DFT results

cubic cobalt monoxide (CoO) [F-43m], ↑↑↓↓ spin order by HSE06 hybrid DFT (remark: doubtful: the result may owe much to the strain of another method's geometry) → relative energy vs. the run started with all spins parallel -159.2 meV per Co atom